Computed values

r²SCAN run on Nb3Ir (space group Pm-3n) finished: magnetic moment = 0.00 μB per atom
r2SCAN+U run on PdNi2Li3O6 (space group C2/m) finished: magnetic moment = 0.00 μB per atom